First-principles data

According to PBEsol, intermetallic Rh$_4$Ni$_2$Pd$_3$ [Immm] has a cell volume (18 atoms) of 239.5 Å³. At the r2SCAN level, intermetallic Mn$_4$Co$_3$Ni [P4/mmm] shows a cell volume (Z = 1) of 97.20 Å³. According to PBEsol, orthorhombic copper zinc silicon selenide has a cell volume of 331.4 Å³ and a number of formula units Z of 2. According to r2SCAN+U, the nickel cobalt oxide NiCoO$_3$ [P$\bar{1}$] has a cell volume (Z = 2) of 91.40 Å³. According to rev-vdW-DF2, Mg$_3$B$_2$O$_2$ [R$\bar{3}$m] has a cell volume (hexagonal axes, 21 atoms) of 201.4 Å³ and a volume per atom of 9.590 Å³. At the HSE06 level, the lanthanum nickel aluminum germanide LaNiAl$_4$Ge$_2$ [R$\bar{3}$m] shows a cell volume (hexagonal axes) of 467.1 Å³ and a number of atoms in the cell of 24. According to r2SCAN+SOC, Sc$_3$Sb$_2$Te [C2/m] has a cell volume (Z = 2) of 305.4 Å³ and a volume per atom of 25.45 Å³. At the vdW-DF-cx level, intermetallic La$_2$CuAuIn$_6$ [Amm2] shows a cell volume of 487.8 Å³ and a number of formula units Z of 2. According to MACE-MPA-0 (machine-learned potential), the scandium indium gold oxide ScIn$_2$AuO$_6$ [P$\bar{1}$] has a cell volume (Z = 1) of 126.3 Å³. According to rev-vdW-DF2, VTeI [P2$_1$/m] has a cell volume (6 atoms) of 170.4 Å³ and a volume per atom of 28.40 Å³. At the PBE level, the scandium lead tantalum sulfide ScPb$_2$TaS$_6$ [Fm$\bar{3}$m] shows a cell volume of 943.8 Å³ and a number of atoms in the cell of 40. At the PBEsol level, the gallium aluminum nitride Ga$_2$AlN$_3$ [P3m1] shows a cell volume (Z = 2) of 132.9 Å³. According to PBE, zincblende zirconium carbide has a cell volume of 131.2 Å³ and a number of atoms in the cell of 8. At the r2SCAN level, the copper titanium fluoride Cu$_2$TiF$_6$ [P$\bar{3}$1m] shows a cell volume (Z = 1) of 105.6 Å³. According to r2SCAN, intermetallic Ta$_2$Fe$_3$Sn [P6$_3$/mmc] has a cell volume of 179.3 Å³, a number of atoms in the cell of 12 and a volume per atom of 14.94 Å³. According to rev-vdW-DF2, intermetallic CsAuZn$_2$ [R3m] has a cell volume (hexagonal axes, 12 atoms) of 348.8 Å³ and a volume per atom of 29.07 Å³. At the PBE+D3(BJ) level, SbGaSe$_2$Te [Cm] shows a cell volume of 510.5 Å³ and a number of formula units Z of 4. At the r2SCAN level, the zirconium tantalum carbide Zr$_3$TaC$_4$ [Pm$\bar{3}$m] shows a cell volume of 99.92 Å³ and a number of formula units Z of 1. According to r2SCAN, the strontium nickel bismuth phosphide SrNi$_2$BiP [I4mm] has a cell volume (Z = 2) of 202.7 Å³. According to r2SCAN+rVV10, Al$_8$Cd$_7$CaAs$_8$S$_8$ [R3m] has a cell volume (hexagonal axes) of 4381 Å³ and a number of atoms in the cell of 192. At the HSE06 level, CuZn2InSe4 [I-42m] shows a cell volume of 384.2 Å³ and a number of atoms in the cell of 16. At the HSE06 level, PbWO$_4$ (lead tungstate) [Cmc2$_1$] shows a cell volume (24 atoms) of 337.0 Å³ and a volume per atom of 14.04 Å³. At the BEEF-vdW level, the titanium bismuth selenide Ti$_2$Bi$_5$Se$_{12}$ [C2/m] shows a cell volume of 1096 Å³ and a number of atoms in the cell of 38. According to r2SCAN+rVV10, EuH$_2$P$_2$O$_5$ [Amm2] has a cell volume (20 atoms) of 265.8 Å³ and a volume per atom of 13.29 Å³.